Computed values

r2SCAN+rVV10 predicts that the C49-type TiSi₂(111)/TiN(001) interface has a work of separation of 1.67 J/m², a work of adhesion (at most twice the metal's surface energy) of 1.67 J/m², a contact angle of 94 degrees and a spacing of 1.78 Å.

DFT-r2SCAN gives Na₂Bi₄O₇ in #15 a mean Bader charge (Na) of 0.88 e, a mean Bader charge (Bi) of 1.76 e and a mean Bader charge (O) of -1.26 e.

DFT-r2SCAN predicts that CAs in #194 (treated as non-magnetic) has a density of 4.68 g/cm³ and a cohesive energy of 4.60 eV/atom.

r2SCAN+rVV10 predicts that P63/mmc WSe2(0001) on P21/c As2Se3(010) has a work of separation of 0.291 J/m², a shortest distance across of 3.29 Å and an interface dipole of -0.0390 eV.